Computed values

tetragonal AgCuHgGeTe4 [I-4] was studied in Boltzmann equation in the hybrid HSE06 (remark: k-mesh untested), where its ratio of κL along the most conductive direction to that along the least conductive at 300 K (Boltzmann transport, HSE06) equals 1.04, its smallest eigenvalue of κ_lat (HSE06, phonon BTE, T = 300 K) equals 1.45 W m-1 K-1 and its average κL at 300 K (HSE06, BTE) equals 1.48 W m-1 K-1.